Calculated properties

Task: estimate the r²SCAN result for Cr2Al3 (P4_132).
Answer: Cr-site Vzz 2.30 ×10²¹ V/m², electric field gradient asymmetry η at the chromium nucleus 0.00, magnitude of the Cr quadrupole coupling constant 8.34 MHz, highest NQR transition frequency for Cr 4.17 MHz, Al-site Vzz 2.30 ×10²¹ V/m² and electric field gradient asymmetry η at the aluminum nucleus 0.36

Task: estimate the r²SCAN result for Ca3Ag3AsP2 (P-62m).
Answer: electron occupation of the 3p subshell per phosphorus atom 4.7 and band center ε_3p − EF of occupied P states -3.05 eV

Task: estimate the HSE06 result for the random-alloy phase of Ni0.5Mg0.5TiO3 (R-3).
Answer: computed E_gap 4.48 eV

Q: What does r²SCAN give for LaNiAlN (P4/nmm)?
A: The real permittivity ε′ at 633 nm is 4.3 and the imaginary relative permittivity (2nk) at 633 nm is 6.9.

Q: What does PBEsol give for Ag2AlGaS4 (I-4) (1 + 1 superlattice)?
A: The E_f is -0.64 eV/atom.

Q: What does r2SCAN+rVV10 give for LiGe2Te3 (C2/m)?
A: The E_f is -0.30 eV/atom.

Q: What does r²SCAN give for Ca8Rh2Ga (Cm)?
A: The theoretical density is 3.02 g cm⁻³.

Q: What does r²SCAN give for MnAgZn2 (P4/mmm)?
A: The reflectance at a wavelength of 450 nm is 57 %, the reflectance at a wavelength of 550 nm is 56 %, the reflectance at a wavelength of 633 nm is 68 % and the reflectance at a wavelength of 650 nm is 71 %.

Q: What does r²SCAN give for Sc2Ni5GaB2 (P4/mbm)?
A: The Sc-site Vzz is -2.51 ×10²¹ V/m², the electric field gradient asymmetry η at the scandium nucleus is 0.20, the magnitude of the Sc quadrupole coupling constant is 13.4 MHz, the highest NQR transition frequency for Sc is 2.85 MHz, the Ga-site Vzz is 4.03 ×10²¹ V/m² and the electric field gradient asymmetry η at the gallium nucleus is 0.00.

Task: estimate the r²SCAN result for the 119Sn Mössbauer spectrum of Sr2MgPd3Sn4 (P-4m2).
Answer: average isomer shift relative to CaSnO3 or SnO2 1.88 mm/s

Task: estimate the HSE06 result for substitutional Si on the Sc site in non-crystalline O0.6Sc0.4 (remark: this method missed its lab check; a learned potential made the glass).
Answer: standard deviation of the site distribution of vertical levels for the -1 to 0 transition, referenced to the valence band top 0.43 eV

Task: estimate the r2SCAN+U and HSE06 result for olivine MnPO4.
Answer: maximum polar LO phonon wavenumber 1212 cm⁻¹

As measured, CaAlSiN3 (Cmc21) has an optical gap of 5.3 eV (powder, absorption edge, approximate, diffuse reflection).
Q: What does HSE06 give for CaAlSiN3 (P21)?
A: The computed E_gap is 4.74 eV.

Q: What does r²SCAN give for Gd6TeO12 (R-3)?
A: The average electron effective mass is 0.90 m0.

Task: estimate the a dielectric-dependent hybrid + spin-orbit coupling result for β-Ga2O3/β-AlIn0.25Ga0.75O3 on β-AlIn0.25Ga0.75O3(001).
Answer: ΔEc (second layer relative to the first layer) 0.517 eV, computed bandgap of the first layer 5.100 eV and computed bandgap of the second layer 5.753 eV

Task: estimate the PET-OMat-S (machine-learned potential) result for Ag2Cu3Zn (P4/mmm).
Answer: isotropic shear modulus μ (Hill approximation) 27.71 GPa, Young's modulus (Voigt–Reuss–Hill average) 76.76 GPa, single-crystal elastic constant C11 142.2 GPa, single-crystal elastic constant C12 87.07 GPa, single-crystal elastic constant C13 107.6 GPa and single-crystal elastic constant C33 115.2 GPa

Task: estimate the r2SCAN + spin-orbit coupling result for CrRhIr6 (P4/mmm).
Answer: orbital moment of Cr for c-axis magnetisation 0.057 μ_B and μ_orb of Cr (spins ∥ a) 0.072 μ_B

Q: What does HSE06 give for ZrPdNiSn (F-43m)?
A: The wavenumber of the lowest-lying optical phonon at the Brillouin zone centre (negative if imaginary) is 86.83 cm⁻¹.

Q: What does r²SCAN give for Hf2SiAs3 (P-4m2)?
A: The Fermi-level density of states g(EF) in the presence of SOC is 0.26 per eV per atom.

Q: What does r²SCAN give for VFeAl12 (Amm2)?
A: The V-site Vzz is -0.47 ×10²¹ V/m², the electric field gradient asymmetry η at the vanadium nucleus is 0.87, the magnitude of the V quadrupole coupling constant is 0.588 MHz, the highest NQR transition frequency for V is 0.116 MHz, the Fe-site Vzz is -3.22 ×10²¹ V/m² and the electric field gradient asymmetry η at the iron nucleus is 0.24.

Task: estimate the r2SCAN+rVV10 result for BaHfS3 (R-3).
Answer: me* (DOS) 3.3 m0, electron effective density of states (Nc) at 300 K 1.5e+20 per cm³, energy separation between the two lowest conduction bands 0.39 eV, hole mass 1.4 m0, density-of-states mass md* for holes 3.7 m0 and VB effective density of states at 300 K 1.8e+20 per cm³

Task: estimate the r2SCAN+rVV10 with HSE06 band edges result for substitutional Al on the Be site in Cd4BeSe5 (I-4) (at the chemical potential limit most favorable to the defect).
Answer: defect formation energy with EF halfway between the VBM and CBM -0.64 eV

Q: What does r²SCAN give for substitutional Mg on the Si site in fluorite-type NiSi2 (1 out of 32)?
A: The cell parameter a is 5.391 Å, the mean dopant–neighbour distance over the 4 closest atoms is 2.458 Å and the volume change per atom is 0.650 %.

Task: estimate the r²SCAN result for EuTaO4 (P2/c).
Answer: abs(m_spin) on Eu (SOC) 5.89 μ_B

Q: What does r²SCAN give for MgZn2BeO4 (I-42m)?
A: The average frequency weighted by the Mg partial VDOS is 353 cm⁻¹, the average frequency weighted by the Zn partial VDOS is 193 cm⁻¹, the average frequency weighted by the Be partial VDOS is 618 cm⁻¹ and the average frequency weighted by the O partial VDOS is 476 cm⁻¹.

Q: What does r²SCAN give for Cu2MnSiS4 (I-42m) (at 300 K)?
A: The lattice contribution to the thermal conductivity is 5.5 W/mK, the isotopically pure lattice thermal conductivity is 5.6 W/mK, the lattice contribution to the thermal conductivity with 100 nm grains is 2.6 W/mK, the lattice thermal diffusivity (D_lat) is 2.8 mm²/s, the isochoric heat capacity Cv is 1.98 MJ/(m³ K) and the anharmonic linewidth/frequency (heat-capacity-weighted, %) is 2.7.

Task: estimate the r²SCAN result for Mo5Rh6Pd (Immm).
Answer: volume per atom 14.4 Å3/atom

Task: estimate the r²SCAN result for ortho-II Ba4Y2Cu6O13 (for T = 300 K) (remark: metallic, and in good metals electrons carry most of the heat; the lattice part leaves out scattering by electrons, so may be too high).
Answer: lattice contribution to the thermal conductivity 2.6 W/mK, isotopically pure lattice thermal conductivity 2.7 W/mK, lattice contribution to the thermal conductivity with 100 nm grains 2.3 W/mK, lattice thermal diffusivity (D_lat) 1.0 mm²/s, isochoric heat capacity Cv 2.54 MJ/(m³ K) and anharmonic linewidth/frequency (heat-capacity-weighted, %) 4.2

Task: estimate the r²SCAN result for CuMgSnS4 (Imma).
Answer: Cu–S nearest-neighbor distance 2.27 Å, Sn–S nearest-neighbor distance 2.53 Å and Mg–S nearest-neighbor distance 2.55 Å

Q: What does r2SCAN+rVV10 give for Ba3LaSe4 (Cmmm)?
A: The real permittivity ε′ at 633 nm is 3.1 and the imaginary relative permittivity (2nk) at 633 nm is 0.42.

Task: estimate the r2SCAN+U+rVV10 result for MoO(PO4) (P4/n).
Answer: high-frequency edge of the phonon DOS 1203 cm⁻¹, highest long-wavelength LO phonon frequency ωLO 1203 cm⁻¹, mean vibrational frequency 500 cm⁻¹, θD (from mean phonon frequency) 958 K, maximum phonon gap width Δω_max 255 cm⁻¹ and ZPVE 92.9 meV atom⁻¹

Q: What does r2SCAN+U give for Ag3UI2F6 (C2/m)?
A: The mean atoms-in-molecules (AIM) charge on Ag is 0.50 e, the mean atoms-in-molecules (AIM) charge on U is 3.14 e, the mean atoms-in-molecules (AIM) charge on I is -0.25 e and the mean atoms-in-molecules (AIM) charge on F is -0.69 e.